LDA predicts that ordered KCl0.5Br0.5 (space group R-3m) has a unit cell volume (hexagonal axes, 12 atoms) of 362.9 Å³ and a volume per atom of 30.24 Å³.
HSE06 gives LiOH (space group Ama2) a volume of the unit cell (12 atoms) of 92.82 Å³.
rev-vdW-DF2 gives ordered InTe0.5Se0.5 (space group Pmn2_1) a cell volume V (16 atoms) of 529.1 Å³ and a volume per atom of 33.07 Å³.
PBEsol predicts that InCu3SrS4 (space group Ama2) has a unit-cell volume of 707.6 Å³ and a number of atoms in the cell of 36.
r2SCAN gives Th5O6Se4 (space group I4/mmm) a conventional cell volume (30 atoms) of 549.0 Å³ and a volume per atom of 18.30 Å³.
r2SCAN+D3(BJ) predicts that HfZrTiTeSe5 (space group Cm) has a volume of the unit cell (18 atoms) of 455.8 Å³ and a volume per atom of 25.32 Å³.
r2SCAN gives Bi3Nb4Zr4Sb (space group Amm2) a unit cell volume (Z = 2) of 531.4 Å³.
r2SCAN gives Ir2Mg2Si (space group Immm) a unit cell volume of 165.5 Å³ and a number of atoms in the cell of 10.
PBE gives cubic V3Si a unit cell volume of 103.8 Å³, a number of atoms in the cell of 8 and a volume per atom of 12.98 Å³.
PBEsol gives AlLuO3 (space group R3m) a volume of the conventional unit cell (hexagonal axes) of 150.5 Å³ and a number of formula units Z of 3.
rVV10 predicts that Cr4Se5S3 (space group Cm) has a volume of the conventional unit cell of 448.6 Å³ and a number of formula units Z of 2.
HSEsol gives epsilon-TaN (space group P-62m) a unit cell volume (Z = 3) of 66.42 Å³ and a volume per atom of 11.07 Å³.
r2SCAN gives RuCs2F2IBr3 (space group Fmm2) a unit cell volume (36 atoms) of 1242 Å³.
PBE gives Zn2HgCd3Te6 (space group P3m1) a unit cell volume (Z = 1) of 409.8 Å³.
SevenNet-l3i5 (machine-learned potential) gives MgSc2HfO6 (space group R-3) a unit cell volume (hexagonal axes) of 370.4 Å³ and a number of atoms in the cell of 30.
PET-OMat-S+D3(BJ) (machine-learned potential) predicts that beta-GaN has a conventional cell volume of 92.11 Å³, a number of formula units Z of 4 and a volume per atom of 11.51 Å³.
PBE predicts that PtOsTi6 (space group Pm-3) has a conventional cell volume of 127.4 Å³ and a number of atoms in the cell of 8.
r2SCAN+D3(BJ)-ATM predicts that ZnSrC2O6 (space group R-3) has a volume of the conventional unit cell (hexagonal axes, 30 atoms) of 344.1 Å³.
BLYP predicts that CuIr (space group P-6m2) has a unit-cell volume of 28.43 Å³, a number of atoms in the cell of 2 and a volume per atom of 14.22 Å³.
r2SCAN gives Pt2Pd7RuMn2 (space group Cmmm) a cell volume V of 358.1 Å³ and a number of formula units Z of 2.
PBEsol predicts that FeMnO3 (space group P21/m) has a cell volume of 100.9 Å³, a number of formula units Z of 2 and a volume per atom of 10.09 Å³.
r2SCAN predicts that IrLaPF (space group P4/nmm) has a conventional cell volume (8 atoms) of 135.8 Å³ and a volume per atom of 16.98 Å³.
PBE gives MnFeCoPt (space group Amm2) a volume of the conventional unit cell of 214.1 Å³ and a number of atoms in the cell of 16.
MACE-MPA-0 (machine-learned potential) gives In2AuPd2Ag (space group P3m1) a unit cell volume (6 atoms) of 108.2 Å³.